When Ru5B2 (C2/c) is calculated with r2SCAN, the volume of the conventional unit cell is 322.0 Å³, the number of formula units Z is 4 and the volume per atom is 11.50 Å³.
When anatase-type zirconium(IV) oxide is calculated with CHGNet 0.3.0 (machine-learned potential), the volume of the conventional unit cell (12 atoms) is 178.8 Å³.
When C₁₉H₁₅BrO₃ (P-1) is calculated with r2SCAN+rVV10, the volume of the conventional unit cell (76 atoms) is 749.4 Å³.
We ran r2SCAN on SrMg₂Sb₂ (P-3m1) and found that its volume of the conventional unit cell is 152.1 Å³, its number of formula units Z is 1 and its volume per atom is 30.42 Å³.
When Cu₂AlFeS₄ (I-4) is calculated with N12, the volume of the conventional unit cell is 283.1 Å³ and the number of atoms in the cell is 16.
When Ta₂Pd₃Ru₃Si₄ (I4/mmm) is calculated with PET-MAD-S 1.6 (machine-learned potential), the volume of the conventional unit cell is 333.5 Å³, the number of formula units Z is 2 and the volume per atom is 13.89 Å³.
When Hg₃SiSe₂F₆ (P-3m1) is calculated with r2SCAN+D4, the volume of the conventional unit cell (Z = 1) is 201.4 Å³.
We ran r2SCAN on BeCdHgS₃ (P3m1) and found that its volume of the conventional unit cell (6 atoms) is 130.2 Å³.
We ran r2SCAN+U on NiSc₃O₆ (P-3m1) and found that its volume of the conventional unit cell (Z = 1) is 119.1 Å³.
We ran SevenNet-0 (machine-learned potential) on Nb2CIn MAX phase (P63/mmc) and found that its volume of the conventional unit cell (Z = 2) is 129.3 Å³ and its volume per atom is 16.16 Å³.
We ran r2SCAN on W₂CoPt₈ (C2/m) and found that its volume of the conventional unit cell (Z = 2) is 330.9 Å³ and its volume per atom is 15.04 Å³.
We ran PBEsol on Ta₂TiAl₉ (Fmmm) and found that its volume of the conventional unit cell is 747.8 Å³ and its number of atoms in the cell is 48.
When Sc₂Ge₂S₅ (P-3m1) is calculated with LDA, the volume of the conventional unit cell (9 atoms) is 174.6 Å³.
We ran r2SCAN on TlAgSe (Pnma) and found that its volume of the conventional unit cell is 297.1 Å³ and its number of formula units Z is 4.
We ran r2SCAN on NaAuAl (Pnma) and found that its volume of the conventional unit cell (12 atoms) is 238.6 Å³ and its volume per atom is 19.88 Å³.
When strontium tin oxide (Imma) is calculated with LDA, the volume of the conventional unit cell is 262.3 Å³, the number of formula units Z is 4 and the volume per atom is 13.12 Å³.
We ran PET-MAD-S 1.6 (machine-learned potential) on AlVO4 (C2/m) and found that its volume of the conventional unit cell is 255.2 Å³ and its number of formula units Z is 4.
When zinc telluride (P4/nmm) is calculated with r2SCAN+rVV10, the volume of the conventional unit cell (Z = 2) is 110.2 Å³.
We ran PET-MAD-S 1.6 (machine-learned potential) on LaRuIn5 (P4/mmm) and found that its volume of the conventional unit cell is 167.3 Å³ and its number of atoms in the cell is 7.
When ZnAl₂SnN₄ (Cm) is calculated with PBEsol, the volume of the conventional unit cell (32 atoms) is 379.1 Å³ and the volume per atom is 11.85 Å³.
When Ca3ZnSn2 (P4/mmm) is calculated with SevenNet-l3i5 (machine-learned potential), the volume of the conventional unit cell is 164.6 Å³, the number of atoms in the cell is 6 and the volume per atom is 27.43 Å³.
We ran SevenNet-l3i5 (machine-learned potential) on ordered Ge₀.₅Si₀.₅O₂ (I4₁md) and found that its volume of the conventional unit cell (24 atoms) is 211.6 Å³.
We ran HSE06+D3 on CAl₄Cl₆O (R3m) and found that its volume of the conventional unit cell (hexagonal axes) is 985.8 Å³ and its number of atoms in the cell is 36.
When Ba₂Pd₄AuBi₃ (P-4m2) is calculated with PBEsol, the volume of the conventional unit cell is 246.5 Å³, the number of atoms in the cell is 10 and the volume per atom is 24.65 Å³.
When ordered Mg₀.₂₅Zn₀.₇₅Se (Cc) is calculated with r2SCAN, the volume of the conventional unit cell is 755.9 Å³, the number of atoms in the cell is 32 and the volume per atom is 23.62 Å³.
We ran r2SCAN+rVV10 on NaSrZn₃Si (Fmmm) and found that its volume of the conventional unit cell is 1064 Å³ and its number of formula units Z is 8.
We ran HSE06 on CsYIn₂Br₅Cl (P1) and found that its volume of the conventional unit cell (10 atoms) is 418.4 Å³.
When kesterite Cu₂ZnGeTe₄ is calculated with PET-OMAD-S (machine-learned potential), the volume of the conventional unit cell is 428.1 Å³, the number of formula units Z is 2 and the volume per atom is 26.76 Å³.
When ordered BeZn₁.₅Cd₀.₅Se₁.₅S₀.₅Te (P1) is calculated with PBEsol, the volume of the conventional unit cell (12 atoms) is 268.5 Å³.
When AlB₃N₂P₂ (Pmm2) is calculated with r2SCAN-L, the volume of the conventional unit cell (8 atoms) is 94.22 Å³.
We ran HSE06+D3(BJ) on diantimony triselenide (P-3m1) and found that its volume of the conventional unit cell is 129.6 Å³ and its number of atoms in the cell is 5.
We ran r2SCAN on vacancy-ordered double perovskite Cs2PtCl6 (Fm-3m) and found that its volume of the conventional unit cell (36 atoms) is 1099 Å³ and its volume per atom is 30.52 Å³.